DFT results

| Formula | Functional | Specific interfacial energy [J/m²] |
|---|---|---|
| Pd3Sn contact to AlGaN2(0001) | r2SCAN | 1.02 |